When Ba6RhPd (P-31c) is calculated with r²SCAN, the average volume per atom is 48.7 Å^3/atom.